Simulation summary

At the DFT (PBEsol) level, tetragonal MoO₆Te (space group P4/mbm, tetragonal) shows a calculated band gap of 0.28 eV. At the r2SCAN meta-GGA level, hexagonal Cu₂NbTi (space group P-6m2, hexagonal) shows a crystal density of 7.576 g/cm³, an avg. NN distance rNN of 2.719 Å, a unit-cell parameter a of 2.719 Å, a c of 9.174 Å and an average distance from the Nb site to its 12 nearest neighbors of 2.769 Å.